NaRhO2 (R3m)
functional: RPA@r2SCAN
E_f: -1.29 eV/atom

Cu₂Zn₆Al (C2/m, monoclinic)
functional: r2SCAN
theoretical VBM–CBM gap: 0.00 eV

VMoCo6 (P4/mmm)
functional: r2SCAN
electric field gradient V_zz at V: -0.14 ×10²¹ V/m²
electric field gradient asymmetry η at the vanadium nucleus: 0.00
absolute value of the nuclear quadrupole coupling constant of vanadium: 0.179 MHz
highest nuclear quadrupole resonance frequency of vanadium: 0.038 MHz
electric field gradient V_zz at Mo: 0.17 ×10²¹ V/m²
electric field gradient asymmetry η at the molybdenum nucleus: 0.00

HfNbN₂ (Fd3̄m, cubic)
functional: PBEsol
magnetic moment per atom: 0.00 μ_B/atom

BaCuSi₂P₃ (P2₁/m, monoclinic)
functional: r2SCAN + spin-orbit coupling
remark: The undoped crystal's own electrons and holes change the coefficient by 10 μV/K or more up to 10¹⁸ per cm³ at 900 K, and the second set's often at heavier doping and lower temperature too. Those values hang on the gap, and on giving electrons and holes the same relaxation time. r2SCAN usually makes a gap too narrow. HSE06 gives these bands a gap of 1.13 eV
intrinsic thermopower at 600 K: -152 μV K⁻¹
intrinsic thermopower at 900 K: -117 μV K⁻¹

La3RuGa3Ge2 (P-62m)
functional: r2SCAN
elastic stiffness C11: 99.1 GPa
elastic stiffness C12: 49.6 GPa
elastic stiffness C13: 56.3 GPa
elastic stiffness C33: 166 GPa
elastic stiffness C44: 64.6 GPa

C14H11LiO4 (P-1), N on O's site, site 2i at 0.47 0.93 0.12
functional: r2SCAN+rVV10 with HSE06 band edges
unpaired-spin count for q = 0: 1
unpaired-spin count for q = -1: 0.00

MgZr₈ (I4/mmm, tetragonal)
functional: r2SCAN
volume: 23.2 Å3/atom

Pnma ZrGe(110) on C2/m Zn2V2O7(021)
functional: r2SCAN+rVV10
shortest nearest-neighbor distance across the interface: 2.02 Å
interface dipole potential step ΔV: -1.65 eV

BaPdO₃ (P6₃cm, hexagonal), temperature: 600 K
functional: r2SCAN
force from third-order IFCs as % of that from second-order IFCs at classical thermal displacements: 21
percentage contribution of four-phonon processes to the scattering of heat-carrying phonons: 10
percentage contribution of tunneling to thermal conductivity: 8

Ca₄Ga₆O₁₃ (I4̄3m, cubic), constrained to the Ca₄Al₆O₁₃ lattice
functional: MACE-MPA-0 (machine-learned potential)
remark: without LO-TO splitting
ω_max(Γ): 726 1/cm

film of Cr on O-terminated diamond(111)
functional: r2SCAN
specific interfacial energy: -4.47 J/m2

C₈H₁₀O₅ (P2₁, monoclinic)
functional: r2SCAN+rVV10
average volume of carbon atoms by Bader partitioning: 8.1 Å3
average volume of hydrogen atoms by Bader partitioning: 4.9 Å3
average volume of oxygen atoms by Bader partitioning: 15.2 Å3

V2SiO4 (Pnma)
functional: r2SCAN+U and HSE06
frequency of the most intense IR-active phonon: 954 1/cm
intensity of the strongest infrared line: 801 km/mol
total infrared absorption intensity: 3892 km/mol
highest polar longitudinal optical phonon frequency: 1042 1/cm

NbS2I2 (C2/m)
functional: HSE06
theoretical VBM–CBM gap: 2.16 eV

RbBe₂(BO₃)F₂ (R32, rhombohedral), temperature: 300 K
functional: r2SCAN
frequency at 50% cumulative lattice thermal conductivity for 100 nm grains: 277 1/cm
frequency at 90% cumulative lattice thermal conductivity for 100 nm grains: 577 1/cm

CaCu₂AsSb (P3m1, trigonal)
functional: r2SCAN
density of states N(E) averaged over approximately E_F ± 0.2 eV: 0.445 states/eV per atom

double perovskite Sr₂CoNbO₆ (Fm3̄m, cubic)
functional: r2SCAN+U
E_above_hull: 0.0 meV atom⁻¹
ρ: 5.99 g/cm3

Mg₂La₃Ag (P4/mmm, tetragonal), (110) slab, t_film = 11.0 Å
functional: r2SCAN+SOC
electron work function: 3.02 eV

TiIr₂ (C2/m, monoclinic)
functional: r2SCAN
resistivity × MFP, worst axis: 19.1 ×10⁻¹⁶ Ω m²

NiAg5 (Cmmm)
functional: PBEsol+DMFT
maximum PM-phase persistent d-shell moment: 0.453 μ_B
largest instantaneous d-shell magnetic moment: 0.992 μ_B
quasiparticle mass enhancement factor m*/m_b: 2.016

PtCrGeO₆ (P4₂nm, tetragonal)
functional: r2SCAN
E_above_hull: 14 meV atom⁻¹
cohesive energy: 4.87 eV/atom
ρ: 7.76 g/cm3
ΔH_f (incl. SOC): -1.542 eV/atom

BaZr₄(PO₄)₆ (R3̄, rhombohedral), Cl dopant on an O site (Cl_O), 18f lattice site located at 0.07, 0.22, 0.7
functional: r2SCAN with HSE06 band edges
full width at half maximum of the emission band at 300 K for hole capture at charge -1: 0.90 eV

PaAs₂ (P4/nmm, tetragonal)
functional: r2SCAN
bulk modulus K: 115 GPa

α-Sn₂P₂O₇ (P2₁/c, monoclinic), p-type carriers
functional: HSE06 + spin-orbit coupling
S (900 K, doping 1e+18 cm⁻³): 772 μV K⁻¹
S (900 K, doping 1e+19 cm⁻³): 573 μV K⁻¹
S (900 K, doping 1e+20 cm⁻³): 375 μV K⁻¹
S (900 K, doping 1e+21 cm⁻³): 182 μV K⁻¹

CsAgIn₂Br₈ (P3̄, trigonal)
functional: r2SCAN+rVV10
E_f: -1.09 eV/atom

RuS₂(100) (Pa3̄) grown on C(100) (Fd3̄m)
functional: r2SCAN+rVV10
shortest nearest-neighbor distance across the interface: 1.63 Å

La₈CoCu₂ (C2/m, monoclinic)
functional: r2SCAN
resistivity × MFP, worst axis: 33.2 ×10⁻¹⁶ Ω m²
transport spin polarization: 28 %

HfVCr (Imma, orthorhombic)
functional: r2SCAN
Hf 5d PDOS at E_F (states/eV/Hf atom): 1.25
V 3d PDOS at E_F (states/eV/V atom): 1.46
Cr 3d PDOS at E_F (states/eV/Cr atom): 0.98

TaO(PO4) (P4/n), at 300 K
functional: r2SCAN
lattice contribution to the thermal conductivity parallel to a: 12 W/m·K
κ_lat (b axis): 12 W/m·K
c-axis phonon thermal conductivity k_ph: 8.9 W/m·K

SrTh(BO3)2 (Pmc21)
functional: HSE06
theoretical VBM–CBM gap: 6.56 eV

ScAlN₂(110) (Pmc2₁) [wurtzite (10-10)] grown on BeTe(110) (F4̄3m)
functional: r2SCAN+rVV10
interfacial work of separation: 1.25 J/m2
shortest nearest-neighbor distance across the interface: 1.59 Å
interface dipole potential step ΔV: -2.55 eV